{"formula": "Ga2BeS4", "sg": "I-4", "case": "(100) facet", "xc": "r²SCAN", "surface IP [eV]": 6.5}